Simulation summary

orthorhombic CdHf2TeO8 (space group Cmmm) by r2SCAN => hole mass (along b) 0.55 m_e, hole mass (along c) 1.0 m_e, hole mass (along a) 16 m_e
triclinic CaSn2S5 (space group P-1) by r²SCAN+rVV10 => hole mass (at 17° from the normal to the ab plane) 0.41 m_e, hole mass (at 19° from b) 2.0 m_e, hole mass (at 26° from [110]) 4.4 m_e
triclinic C17H17N3 (space group P-1) by r²SCAN+rVV10 => hole mass (at 4° from b) 33 m_e
DyFeO3 (space group Pnma) by r²SCAN+U => hole mass (along a) 2.5 m_e, hole mass (along c) 2.8 m_e, hole mass (along b) 3.0 m_e
trigonal Rb2In2As2O7 (space group P-3m1) by r2SCAN => hole mass (in the ab plane) 9.7 m_e, hole mass (along c) 6.2 m_e
triclinic (H3O)PF6 (space group P-1) by r²SCAN+rVV10 => hole mass (at 28° from [111]) 6.7 m_e, hole mass (at 12° from [1−1−1]) 13 m_e
monoclinic CaCo2Si4O12 (space group C2) by r²SCAN+U => hole mass (along a) 1.9 m_e, hole mass (along b) 2.1 m_e
tetragonal Rb2VBr2Cl4 (space group I4/mmm) by r²SCAN+U+rVV10 => hole mass (in the ab plane) 3.3 m_e, hole mass (along c) 2.5 m_e